Within r²SCAN, orthorhombic indium gallium aluminum antimonide InGa3Al2Sb6 (space group Pmm2) is found to have a volume of 30 Å³ per atom.
Within HSE06, cubic intermetallic NiSn2 (space group Fm-3m) is found to have a volume of 20 Å³ per atom.